First-principles data

DFT-r2SCAN predicts that BeBr6Pt (space group P-1) has a volume of the unit cell (32 atoms) of 968.0 Å³ and a volume per atom of 30.25 Å³.
DFT-PBEsol gives GeNdTi (space group P4/nmm) a cell volume V (6 atoms) of 128.4 Å³.
DFT-r2SCAN predicts that BaMg2F6 (space group P4/mmm) has a volume of the unit cell (9 atoms) of 129.8 Å³ and a volume per atom of 14.42 Å³.
PET-OMAD-S+D3(BJ) (machine-learned potential) predicts that Si2STe3 (space group Cm) has a unit cell volume (12 atoms) of 335.5 Å³.